Simulation summary

formula & space group & method & result \\
\hline
orthorhombic Sc-Cu-Au compound Sc6Cu2Au & Immm & r2SCAN & mean atoms-in-molecules (AIM) basin volume for Sc 15.3 Å^3; mean atoms-in-molecules (AIM) basin volume for Cu 25.4 Å^3; mean atoms-in-molecules (AIM) basin volume for Au 39.0 Å^3 \\
tetragonal Rh-Pt-Ga compound RhPtGa2 & P4/mmm & r2SCAN & mean atoms-in-molecules (AIM) basin volume for Rh 16.1 Å^3; mean atoms-in-molecules (AIM) basin volume for Pt 18.6 Å^3; mean atoms-in-molecules (AIM) basin volume for Ga 11.0 Å^3 \\
orthorhombic La-Rh-Ga compound LaRhGa2 & Cmcm & r2SCAN & mean atoms-in-molecules (AIM) basin volume for La 22.1 Å^3; mean atoms-in-molecules (AIM) basin volume for Rh 21.2 Å^3; mean atoms-in-molecules (AIM) basin volume for Ga 18.5 Å^3 \\
monoclinic Ba2Pt2Ge (barium platinum germanide) & C2/c & r2SCAN & mean atoms-in-molecules (AIM) basin volume for Ba 26.0 Å^3; mean atoms-in-molecules (AIM) basin volume for Pt 26.7 Å^3; mean atoms-in-molecules (AIM) basin volume for Ge 23.3 Å^3 \\
rhombohedral Sm2Fe17N3 (samarium iron nitride) & R-3m & r2SCAN & mean atoms-in-molecules (AIM) basin volume for Sm 16.9 Å^3; mean atoms-in-molecules (AIM) basin volume for Fe 12.6 Å^3; mean atoms-in-molecules (AIM) basin volume for N 10.1 Å^3 \\
tetragonal La-Ir-Zn-Ga compound La2Ir4ZnGa3 & P-4m2 & r2SCAN & mean atoms-in-molecules (AIM) basin volume for La 20.5 Å^3; mean atoms-in-molecules (AIM) basin volume for Ir 23.5 Å^3; mean atoms-in-molecules (AIM) basin volume for Zn 13.4 Å^3; mean atoms-in-molecules (AIM) basin volume for Ga 13.3 Å^3 \\
tetragonal Ca-Ti-Pt compound CaTi2Pt2 & I4/mmm & r2SCAN & mean atoms-in-molecules (AIM) basin volume for Ca 14.2 Å^3; mean atoms-in-molecules (AIM) basin volume for Ti 11.4 Å^3; mean atoms-in-molecules (AIM) basin volume for Pt 31.8 Å^3 \\
orthorhombic P2S3 & Pmn21 & r²SCAN+rVV10 & mean atoms-in-molecules (AIM) basin volume for P 18.9 Å^3; mean atoms-in-molecules (AIM) basin volume for S 27.5 Å^3 \\
triclinic Fe11O12 (iron oxide) & P-1 & r²SCAN+U & mean atoms-in-molecules (AIM) basin volume for Fe 8.8 Å^3; mean atoms-in-molecules (AIM) basin volume for O 11.7 Å^3 \\
monoclinic V5Cr5Ge6 (vanadium chromium germanide) & Cm & r2SCAN & mean atoms-in-molecules (AIM) basin volume for V 11.3 Å^3; mean atoms-in-molecules (AIM) basin volume for Cr 12.0 Å^3; mean atoms-in-molecules (AIM) basin volume for Ge 18.4 Å^3 \\
hexagonal Ce-Mg-Ag compound CeMgAg & P-62m & r2SCAN & mean atoms-in-molecules (AIM) basin volume for Ce 25.7 Å^3; mean atoms-in-molecules (AIM) basin volume for Mg 11.3 Å^3; mean atoms-in-molecules (AIM) basin volume for Ag 39.8 Å^3 \\
rhombohedral NiFeP2O8 & R3 & r²SCAN+U & mean atoms-in-molecules (AIM) basin volume for Ni 9.3 Å^3; mean atoms-in-molecules (AIM) basin volume for Fe 7.5 Å^3; mean atoms-in-molecules (AIM) basin volume for P 2.8 Å^3; mean atoms-in-molecules (AIM) basin volume for O 14.8 Å^3 \\
Sc2MnSi3 & P63/mmc & r2SCAN & mean atoms-in-molecules (AIM) basin volume for Sc 11.2 Å^3; mean atoms-in-molecules (AIM) basin volume for Mn 13.7 Å^3; mean atoms-in-molecules (AIM) basin volume for Si 18.2 Å^3 \\
triclinic C16H20N2O8 & P-1 & r²SCAN+rVV10 & mean atoms-in-molecules (AIM) basin volume for C 9.0 Å^3; mean atoms-in-molecules (AIM) basin volume for H 4.3 Å^3; mean atoms-in-molecules (AIM) basin volume for O 15.4 Å^3; mean atoms-in-molecules (AIM) basin volume for N 13.6 Å^3 \\
Cs4CuSb2Cl12 & C2/m & r²SCAN+U+rVV10 & mean atoms-in-molecules (AIM) basin volume for Cs 36.7 Å^3; mean atoms-in-molecules (AIM) basin volume for Cu 11.1 Å^3; mean atoms-in-molecules (AIM) basin volume for Sb 17.9 Å^3; mean atoms-in-molecules (AIM) basin volume for Cl 30.8 Å^3 \\
monoclinic NiInZrTe3 (nickel indium zirconium telluride) & P21/m & r²SCAN+rVV10 & mean atoms-in-molecules (AIM) basin volume for Ni 14.5 Å^3; mean atoms-in-molecules (AIM) basin volume for In 26.9 Å^3; mean atoms-in-molecules (AIM) basin volume for Zr 14.9 Å^3; mean atoms-in-molecules (AIM) basin volume for Te 35.4 Å^3 \\
tetragonal Ni-Pd-Pt compound NiPd5Pt2 & I4/mmm & r2SCAN & mean atoms-in-molecules (AIM) basin volume for Ni 11.2 Å^3; mean atoms-in-molecules (AIM) basin volume for Pd 14.6 Å^3; mean atoms-in-molecules (AIM) basin volume for Pt 16.3 Å^3 \\
Nb4WRh & P2/m & r2SCAN & mean atoms-in-molecules (AIM) basin volume for Nb 15.4 Å^3; mean atoms-in-molecules (AIM) basin volume for W 19.6 Å^3; mean atoms-in-molecules (AIM) basin volume for Rh 19.8 Å^3 \\
CaCuW2O8 & P-1 & r²SCAN+U & mean atoms-in-molecules (AIM) basin volume for Ca 12.1 Å^3; mean atoms-in-molecules (AIM) basin volume for Cu 10.9 Å^3; mean atoms-in-molecules (AIM) basin volume for W 9.0 Å^3; mean atoms-in-molecules (AIM) basin volume for O 13.8 Å^3 \\
tetragonal YAg5Cl8 (yttrium silver chloride) & I-4 & r2SCAN & mean atoms-in-molecules (AIM) basin volume for Ag 19.7 Å^3; mean atoms-in-molecules (AIM) basin volume for Y 14.1 Å^3; mean atoms-in-molecules (AIM) basin volume for Cl 24.5 Å^3 \\
triclinic Hg2ReO5 (mercury rhenium oxide) & P-1 & r²SCAN+rVV10 & mean atoms-in-molecules (AIM) basin volume for Hg 22.2 Å^3; mean atoms-in-molecules (AIM) basin volume for Re 11.7 Å^3; mean atoms-in-molecules (AIM) basin volume for O 16.2 Å^3 \\
orthorhombic LiMnUSe4 (lithium manganese uranium selenide) & Imma & r²SCAN+rVV10 & mean atoms-in-molecules (AIM) basin volume for Li 4.0 Å^3; mean atoms-in-molecules (AIM) basin volume for Mn 12.0 Å^3; mean atoms-in-molecules (AIM) basin volume for U 20.0 Å^3; mean atoms-in-molecules (AIM) basin volume for Se 33.7 Å^3 \\
rhombohedral NaCu4As2 (sodium copper arsenide) & R-3m & r2SCAN & mean atoms-in-molecules (AIM) basin volume for Na 9.7 Å^3; mean atoms-in-molecules (AIM) basin volume for Cu 12.8 Å^3; mean atoms-in-molecules (AIM) basin volume for As 26.3 Å^3 \\
tetragonal Ca-Pd-Sn-Bi compound Ca2Pd4Sn3Bi & P-4m2 & r2SCAN & mean atoms-in-molecules (AIM) basin volume for Ca 15.6 Å^3; mean atoms-in-molecules (AIM) basin volume for Pd 24.5 Å^3; mean atoms-in-molecules (AIM) basin volume for Sn 24.6 Å^3; mean atoms-in-molecules (AIM) basin volume for Bi 27.8 Å^3 \\
triclinic C16H15ClN2O6 & P-1 & r²SCAN+rVV10 & mean atoms-in-molecules (AIM) basin volume for C 9.2 Å^3; mean atoms-in-molecules (AIM) basin volume for H 5.4 Å^3; mean atoms-in-molecules (AIM) basin volume for O 15.7 Å^3; mean atoms-in-molecules (AIM) basin volume for N 10.8 Å^3; mean atoms-in-molecules (AIM) basin volume for Cl 31.4 Å^3 \\
TaNiSe2 & P21/c & r²SCAN+rVV10 & mean atoms-in-molecules (AIM) basin volume for Ni 11.5 Å^3; mean atoms-in-molecules (AIM) basin volume for Ta 13.7 Å^3; mean atoms-in-molecules (AIM) basin volume for Se 26.0 Å^3 \\
orthorhombic C6H6N4NiS2 & P212121 & r²SCAN+rVV10 & mean atoms-in-molecules (AIM) basin volume for Ni 9.2 Å^3; mean atoms-in-molecules (AIM) basin volume for C 10.0 Å^3; mean atoms-in-molecules (AIM) basin volume for N 18.0 Å^3; mean atoms-in-molecules (AIM) basin volume for H 6.0 Å^3; mean atoms-in-molecules (AIM) basin volume for S 27.7 Å^3 \\
tetragonal PaCs2SeI5 & I4mm & r²SCAN+rVV10 & mean atoms-in-molecules (AIM) basin volume for Cs 40.9 Å^3; mean atoms-in-molecules (AIM) basin volume for Pa 20.8 Å^3; mean atoms-in-molecules (AIM) basin volume for Se 44.1 Å^3; mean atoms-in-molecules (AIM) basin volume for I 49.5 Å^3 \\
monoclinic K3PtP2 (potassium platinum phosphide) & C2/c & r²SCAN+rVV10 & mean atoms-in-molecules (AIM) basin volume for K 23.1 Å^3; mean atoms-in-molecules (AIM) basin volume for Pt 39.2 Å^3; mean atoms-in-molecules (AIM) basin volume for P 30.8 Å^3 \\
orthorhombic Mg-Mn-Sn compound MgMnSn & Pnma & r2SCAN & mean atoms-in-molecules (AIM) basin volume for Mg 7.5 Å^3; mean atoms-in-molecules (AIM) basin volume for Mn 17.6 Å^3; mean atoms-in-molecules (AIM) basin volume for Sn 38.8 Å^3 \\
orthorhombic V-Au-Al compound V12AuAl3 & Pmmm & r2SCAN & mean atoms-in-molecules (AIM) basin volume for V 13.1 Å^3; mean atoms-in-molecules (AIM) basin volume for Au 22.5 Å^3; mean atoms-in-molecules (AIM) basin volume for Al 15.1 Å^3 \\
hexagonal BiPt2Te2 (bismuth platinum telluride) & P63/mmc & r²SCAN+rVV10 & mean atoms-in-molecules (AIM) basin volume for Bi 21.4 Å^3; mean atoms-in-molecules (AIM) basin volume for Pt 21.9 Å^3; mean atoms-in-molecules (AIM) basin volume for Te 27.6 Å^3 \\